Calculated properties

| compound | space group | functional | energy spacing of the two uppermost valence bands [eV] |
|---|---|---|---|
| C9H11ClN2O | P-1 | r2SCAN+rVV10 | 0.73 |
| AlSbO4 | I4_1md | r²SCAN | 0.61 |
| Li3BO3 | P2_1/c | r²SCAN | 0.03 |
| ZnTmCsTe3 | Cmcm | r2SCAN+rVV10 | 0.10 |
| NbTaNa2N4 | P2/m | r²SCAN | 0.00 |
| Sb4O10SH2 | Pca2_1 | r²SCAN | 0.00 |
| PtBaO3 | P6_3cm | r²SCAN | 0.00 |
| CuLuSeS | P3m1 | r²SCAN | 0.00 |